Calculated properties

* delta′-dititanium nitride: DFT (PBEsol) calculated E_g 0.0 eV
* Cd9 Sc2 Zr5 [P4/mmm, No. 123]: r2SCAN meta-GGA mass density 7.52 g cm⁻³, formation energy ΔE_cp relative to the most competing phases 49 meV/atom, cohesive energy per atom 3.03 eV/atom, density of states at the Fermi level 0.59 per eV per atom